Calculated properties

| Compound | Space group | Theory | Theoretical least direct gap by G0W0 with spin-orbit coupling [eV] | Theoretical excess of the least direct gap over the band gap by G0W0 with spin-orbit coupling [eV] |
|---|---|---|---|---|
| ordered ZnTe₀.₂Se₀.₈ | I-4m2 | G0W0 from r²SCAN (with r²SCAN's spin-orbit coupling added) | 2.16 | 0.00 |
| Ta₂As₄O₁₁ | P-1 | G0W0 from r²SCAN (with r²SCAN's spin-orbit coupling added) | 5.17 | 0.00 |
| MgCdO2 | R-3m | G0W0 from r²SCAN (with r²SCAN's spin-orbit coupling added) | 3.95 | 0.55 |
| Sr₃Ga₃Ge₂TaO₁₄ | P321 | G0W0 from r²SCAN (with r²SCAN's spin-orbit coupling added) | 6.17 | 0.05 |
| In₅As₃Se₃ | Cm | G0W0 from r²SCAN (with r²SCAN's spin-orbit coupling added) | 1.00 | 0.00 |
| SiC | P63 | G0W0 from r²SCAN | 4.24 | 0.52 |
| Sc2SeS2 | Immm | G0W0 from r²SCAN (with r²SCAN's spin-orbit coupling added) | 3.03 | 0.49 |
| spinel Mg₂GeO₄ | - | G0W0 from r²SCAN (with r²SCAN's spin-orbit coupling added) | 6.55 | 0.00 |